## Yb<sub>3</sub>Pt<sub>2</sub>Ga<sub>9</sub> (Immm, No. 71)
r²SCAN results
plasma frequency: 2.79 eV
rms Fermi velocity: 3.37 ×10⁵ m/s
resistivity times mean free path: 23.7 ×10⁻¹⁶ Ω m²
lowest plasma frequency: 2.45 eV
highest plasma frequency: 3.22 eV
resistivity times mean free path along best axis: 18.6 ×10⁻¹⁶ Ω m²

## Rb<sub>3</sub>GaF<sub>6</sub> (P-1, No. 2)
HSE results
theoretical band gap: 8.2 eV

## Cs<sub>3</sub>Ag<sub>2</sub>PdBr<sub>9</sub> (P-3m1, No. 164)
r²SCAN+rVV10 results
volume: 30 Å³ per atom

## MgZn<sub>3</sub>Se<sub>2</sub>Te<sub>2</sub> (Cm, No. 8)
GGA-PBEsol results
bulk modulus: 51 GPa

## LiNbIrGa (F-43m, No. 216)
PET-OMAD-S (machine-learned potential) results
energy of formation: -0.5 eV per atom

## Pd2Au (Immm)
r²SCAN results
sizes of spin moments (with spin-orbit coupling, Pd): 0.11 μB
net spin moment (with spin-orbit coupling): 0.23 μB per formula unit

## VSnS<sub>2</sub>Se<sub>2</sub> (P-3m1, No. 164)
optB86b-vdW+SOC results
density of states within about 0.2 eV of the Fermi level: 0.333 states/eV per atom
largest spin moment on one atom: 1.209 μB
largest orbital moment on one atom, in size: 0.014 μB

## PtRhSbO<sub>6</sub> (P-31c, No. 163)
r²SCAN results
elastic constant (C11): 392 GPa
elastic constant (C12): 169 GPa
elastic constant (C13): 155 GPa
elastic constant (C33): 229 GPa
elastic constant (C44): 127 GPa
elastic constant (C15): -8.4 GPa